Calculations on Hg<sub>3</sub>H<sub>2</sub>As<sub>2</sub>O<sub>8</sub> (C2/c) with r2SCAN+rVV10 yield an electron effective mass of 0.71 electron masses.

Calculations on Cs<sub>2</sub>Sr<sub>2</sub>PBi (P4mm) with HSE06 yield a computed band gap of 1.5 eV.